First-principles data

Within mBEEF, NbSiSb (P4/nmm, #129) is found to have a cell volume of 106.4 Å³ and a number of atoms in the cell of 6. Within DFT (PBEsol), Zn2SSe (P-4m2, #115) is found to have a volume of the unit cell of 82.98 Å³ and a number of atoms in the cell of 4. CuBiSb2 (P-3, #147) was studied in r²SCAN+rVV10, where its unit cell volume equals 647.0 Å³ and its number of formula units Z equals 6. BiPb (R-3m, #166) was studied in DFT (PBEsol), where its volume of the unit cell (hexagonal axes) equals 196.3 Å³, its number of formula units Z equals 3 and its volume per atom equals 32.72 Å³. Within DFT (r2SCAN), HfTi7MnB18 (C2) is found to have a unit-cell volume (54 atoms) of 467.6 Å³. Pb6CdSTe6 (R3m, #160) was studied in MACE-MPA-0 (machine-learned potential), where its volume of the conventional unit cell (hexagonal axes) equals 1394 Å³ and its number of atoms in the cell equals 42. GdPdTl (P-62m) was studied in DFT (r2SCAN), where its cell volume V equals 203.6 Å³ and its number of formula units Z equals 3. Within DFT (r2SCAN), Gd3Ga5O12 garnet is found to have a conventional cell volume of 1896 Å³ and a number of formula units Z of 8. Within r²SCAN+rVV10, Cu2CdSiS4 (P-1, #2) is found to have a unit cell volume (Z = 2) of 317.1 Å³. Fe6PdPt3Ni4 (P1, #1) was studied in EAM (force field), where its cell volume V (14 atoms) equals 167.0 Å³. SrAg2Al3 (P6/mmm, #191) was studied in DFT (LDA), where its unit-cell volume equals 115.2 Å³, its number of formula units Z equals 1 and its volume per atom equals 19.21 Å³. AlVO3 (R-3) was studied in r²SCAN+U, where its unit-cell volume (hexagonal axes) equals 280.2 Å³ and its number of formula units Z equals 6. Within r²SCAN+U, ScGa2MoO6 (C2/c, #15) is found to have a unit cell volume of 474.4 Å³ and a number of formula units Z of 4. Ba2IrTaS6 (P-3m1, #164) was studied in r²SCAN+rVV10, where its unit-cell volume (10 atoms) equals 230.1 Å³. LaGeP2 (P21, #4) was studied in r²SCAN+rVV10, where its unit cell volume equals 356.6 Å³ and its number of atoms in the cell equals 16. pilsenite (Bi4Te3) (R-3m) was studied in rev-vdW-DF2, where its volume of the conventional unit cell (hexagonal axes) equals 731.0 Å³, its number of formula units Z equals 3 and its volume per atom equals 34.81 Å³. Within DFT (r2SCAN), K2Y2As2O (I4/mmm, #139) is found to have a volume of the conventional unit cell of 368.1 Å³, a number of atoms in the cell of 14 and a volume per atom of 26.29 Å³. Within DFT (r2SCAN), ZnBeS2 (R3m, #160) is found to have a volume of the unit cell (hexagonal axes) of 203.8 Å³, a number of atoms in the cell of 12 and a volume per atom of 16.98 Å³. Ag2HgSiSe4 (I-42m, #121) was studied in PET-MAD-S 1.6 (machine-learned potential), where its cell volume V (Z = 2) equals 414.8 Å³. Y2AlGaO6 (R3, #146) was studied in DFT (PBEsol), where its unit-cell volume (hexagonal axes) equals 317.9 Å³ and its number of formula units Z equals 3. LaAg5Te4 (C2/m, #12) was studied in DFT (r2SCAN), where its volume of the unit cell equals 572.3 Å³ and its number of atoms in the cell equals 20. Within optB86b-vdW, PdSi2S5 (Cm) is found to have a unit cell volume of 349.4 Å³ and a number of formula units Z of 2. Within hybrid DFT (HSE06), Ca2HgC3N6 (C2/m, #12) is found to have a unit-cell volume of 347.6 Å³ and a number of formula units Z of 2. rock-salt TiC (Fm-3m) was studied in LAK, where its volume of the conventional unit cell equals 82.48 Å³ and its number of atoms in the cell equals 8.